PbAc2MgO6 [#14] / HSE06 / theoretical E_gap 3.50 eV
Zr4InC2Se [#187], neutral antisite In on the Se sublattice, supercell of 32 atoms / HSEsol / DOS within ~0.4 eV of EF 0.227 states/eV per atom
HfTa4Mo [C2/m] / r2SCAN / ρ × λ (worst axis) 9.43 ×10⁻¹⁶ Ω m²
NaSrIrCl6 [#163] / r2SCAN+rVV10 / theoretical lowest direct bandgap 2.42 eV / theoretical Eg (with SOC) 2.25 eV
VPd5Se [#123], double counting: fixed, bands: pbesol, kelvin: 600 / PBEsol+DMFT at 600 K with a fixed double counting / spectral weight on magnetic ions normalised to the total at the poorer edge of the DMFT energy gap, assigned 0 if there is no gap or a broad band sets it 0.00 %
HfZr4Ru5 [P4/mmm] / r2SCAN / mean atomic volume 17.2 A^3/atom
Dy6Ga3Sn7 [#174] / r2SCAN / mean atomic volume 24.9 A^3/atom
KCuC2 [P4/mmm] / PBEsol / lowest q = 0 optical phonon frequency ν_opt (minus sign if imaginary) 63.27 cm^-1
TbCu(SO4)(OH)3 [#62] / r2SCAN / shear elastic modulus 38.7 GPa / modulus of elasticity in tension 101 GPa / Poisson's ratio 0.30 / density 4.46 g cm⁻³ / bulk modulus −V(∂P/∂V) 84.9 GPa / universal anisotropic index 0.08
MgNi2Sb [Fm-3m], (221) surface, no spin / r2SCAN (remark: perhaps lowered by a distortion) / surface energy 0.90 J/m²
Ca4SSe2Te [#115] / r2SCAN / theoretical E_gap 3.29 eV
GdFe6Ga6 [#71] / r2SCAN / minimum Fe–Fe interatomic distance 2.50 Å / Fe–Ga nearest-neighbor distance 2.54 Å / Gd–Ga nearest-neighbor distance 2.88 Å
NbMo2Se6, neutral Se monovacancy (next to 1 Mo and 2 Nb) in a sheet, vs. pure elements, 27 atoms/cell / PBEsol / ΔEf 2.62 eV
Cs2LiAuCl6 [#139] / r2SCAN+SOC / spin splitting of the valence band 0.00 meV / k-linear spin-splitting coefficient of the valence band 0.00 eV Å / spin-splitting energy ΔE (CB) 0.00 meV / conduction-band spin-splitting coefficient α 0.00 eV Å
Ca4Mn4Sn3Ge [#107], using the Sr4Mn4Sn3Ge cell parameters / PBEsol / magnetization M 1.22 μB per atom
Zr5ZnSi3 [P63/mcm] / r2SCAN / partial DOS of Zr 4d states at EF per eV and Zr atom 1.11 / partial DOS of Zn 3d states at EF per eV and Zn atom 0.013 / partial DOS of Si 3p states at EF per eV and Si atom 0.17